[r2SCAN + SOC] Mn1 P2 Sr1 W1 (space group #119): MAE/V = 2.82 MJ/m³, MCA energy = 1.7 meV per magnetic atom, magnetocrystalline anisotropy field μ₀H_A = 19 T, κ (magnetic hardness) = 5.06, BH_max limit = 28 kJ/m³, spin magnetization = 0.37 T
[PET-OMat-S (machine-learned potential)] Li14 N6 O3 P2 (space group #147), biaxial ε_∥ = +2.4%, (0001) plane: total energy per atom referenced to zero strain = 5.758 meV atom⁻¹, ⟨σ_∥⟩ (tension positive) = 4.049 GPa